crystal; space group; system; theory; remark; result
junction between AlAs₁₋ₓPₓ (x = 0.0625) and InₓGa₁₋ₓP (x = 0.4375), coherently strained to (001)-oriented GaAs; -; -; HSE06 + spin-orbit coupling; -; "Ec(In₀.₄₃₇₅Ga₀.₅₆₂₅P) - Ec(AlAs₀.₉₃₇₅P₀.₀₆₂₅) 0.093 eV; Ev(AlAs₀.₉₃₇₅P₀.₀₆₂₅) - Ev(In₀.₄₃₇₅Ga₀.₅₆₂₅P) -0.125 eV; theoretical bandgap of AlAs₀.₉₃₇₅P₀.₀₆₂₅ 1.987 eV; theoretical bandgap of In₀.₄₃₇₅Ga₀.₅₆₂₅P 1.955 eV"
CaSiP2; I-42d; -; DFT (r2SCAN); -; crystallographic density Dx 2.49 g/cc
ordered Ba₀.₅Sr₀.₅Au₂; Immm, No. 71; -; DFT (r2SCAN); -; "wavelength of the reflectance dip 420 nm; minimum reflectance of the dip 29 %"
BaHf(BO3)2; R-3c; Si on B's site; r²SCAN with HSE06 band edges; -; "number of unpaired spins in charge state +1 0.00; number of unpaired spins in charge state 0 1; number of unpaired spins in charge state -1 0.00"
TaMoO₄; I4₁md, No. 109; -; hybrid DFT (HSE06); -; "theoretical direct band gap 1.76 eV; crystallographic density Dx 7.98 g/cc; decomposition energy (negative if stable) 9 meV atom⁻¹"
C₁₄H₂₆AuF₆N₁₀Ni₂O₄P; P1̄, No. 2; -; r²SCAN+rVV10; -; "G-modulus 7.2 GPa; tensile modulus 19.1 GPa; Poisson's ratio 0.32; crystallographic density Dx 2.18 g/cc; bulk modulus under hydrostatic loading 17.1 GPa; universal anisotropy 0.91"
RbSb₂; C2/m, No. 12; -; r²SCAN+rVV10; -; "electron effective mass mn* (density of states) 0.59 m0; NC (300 K) 1.1e+19 per cm³; energy difference between the first and second conduction bands 0.57 eV; hole effective mass mh* 0.67 m0; hole density-of-states effective mass 0.79 m0; effective valence band density of states (300 K) 1.8e+19 per cm³"
AlAs; -; diffusion of interstitial silicon, zinc-blende, 2+ charge state; RPA+ on r²SCAN's orbitals; "At the highest saddle the closed shell isn't the lowest electronic state; r2SCAN's gap at that k-point is only 0.27 eV in one structure, and the RPA is unsure at small gaps"; activation energy for 3D migration 1.40 eV
Mn2CoSn; Imm2; dilute Si solute; DFT (r2SCAN); it replaces Sn; "ΔH_sol at saturation 0.38 eV; solute misfit volume -10.5 Å³ per solute atom"
Ba₂CaPdO₆; Fm3̄m, No. 225; -; DFT (r2SCAN); -; "ε2^inter(3 eV) 0.76; ε2^inter(5 eV) 1.4"
Cmc21 Si2N2O(010) on P63/mmc BN(0001); -; -; r²SCAN+rVV10; -; "work per unit area to separate the interface into two free surfaces 0.364 J/m2; minimum atom–atom distance between film and substrate 1.60 angstrom; interface dipole potential 0.407 eV"
NbF₅; Pnma, No. 62; -; hybrid DFT (HSE06); -; "theoretical direct band gap 7.11 eV; theoretical Eg (with SOC) 7.10 eV"
Cs3K2NpF9; P-3m1; -; r²SCAN+U; -; "theoretical direct band gap 2.97 eV; theoretical Eg (with SOC) 2.83 eV"
RbTl₂PaCl₈; P2/m, No. 10; -; r²SCAN+rVV10; -; energy separation between the two highest valence bands 0.21 eV
Tl₂CdCoF₆; P2/m, No. 10; -; hybrid DFT (HSE06); -; magnitude of the largest Co magnetic moment within atomic spheres 2.65 μB
Sr4SbAsO; I4mm; self-trapped hole; r²SCAN+rVV10; no self-trapped carrier was found; self-trapping energy 0.00 eV
ordered Al₂CSe₀.₅S₀.₅; I4̄, No. 82; fluorine incorporated on the selenium sublattice; hybrid DFT (HSE06); -; "transition level ε(1+/0) measured from the VBM 2.24 eV; donor ionization energy (1+/0) 0.04 eV"
RbPbClF2; Cmcm; -; DFT (r2SCAN); -; E_form -2.41 eV/atom
Sc2InN; R-3m; -; DFT-PBEsol; -; theoretical energy band gap 0.00 eV
(112̄0)-oriented hexagonal HgO surface; -; HgO₂-terminated, with 2 Hg beneath, from the bulk band edges; hybrid DFT (HSE06); -; E_vac − E_VBM 7.03 eV
Mg3CdO4; Pmn21; -; hybrid DFT (HSE06); -; E_form -2.28 eV/atom
Zr2Au3; P4/nmm; -; DFT-PBEsol; -; incompressibility 158 GPa
Cu5Zn2Ge; I4/mmm; -; DFT (r2SCAN); -; "magnitude of e²qQ/h at the Ge site 9.62 MHz; highest-frequency Ge NQR line 1.60 MHz"
Ca8N5; F-43m; -; DFT (r2SCAN); -; "crystallographic density Dx 2.45 g/cc; decomposition energy (negative if stable) 44 meV atom⁻¹; cohesive energy Ec 4.02 eV/atom"